Computed values

When Zr2NbN3 [R3m] is calculated with DFT-r2SCAN, the magnetization M is 0.00 μB per atom.
We ran DFT-r2SCAN on Gd2O2(CN2) [P-3m1] and found that its magnetization M is 0.00 μB per atom.
We ran DFT-HSE06 on Hf$_{3}$N$_{4}$ [Cmcm] and found that its magnetization M is 0.00 μB per atom.
We ran PBEsol+SOC on C$_{8}$H$_{28}$F$_{10}$N$_{4}$O$_{2}$Ti$_{2}$ [P2$_{1}$/c] (remark: not the ground state; doubtful) and found that its magnetization M is 0.00 μB per atom.
When Ba$_{2}$FeInO$_{5}$ [Imma] is calculated with r²SCAN+U, the magnetization M is 0.00 μB per atom.
When BaAl$_{2}$Mn$_{2}$O$_{8}$ [P$\bar{3}$] is calculated with PBEsol+U, the magnetization M is 0.46 μB per atom.
We ran DFT-r2SCAN on RbPuP$_{2}$S$_{7}$ [P2$_{1}$/c] and found that its magnetization M is 0.45 μB per atom.
We ran DFT-r2SCAN on Ba$_{2}$PtSn$_{6}$ [P$\bar{3}$m1] and found that its magnetization M is 0.00 μB per atom.
We ran DFT-r2SCAN on SbNi2GaO6 [R3] and found that its magnetization M is 0.00 μB per atom.
When Na₂ThUSe₄ [No. 10] is calculated with r²SCAN+rVV10, the magnetization M is 0.00 μB per atom.
We ran DFT-r2SCAN on Ti$_{2}$VTe$_{4}$ [C2/m] and found that its magnetization M is 0.14 μB per atom.
We ran DFT-HSE06 on Ir$_{2}$Co$_{2}$PbGeO$_{12}$ [P31m] and found that its magnetization M is 0.11 μB per atom.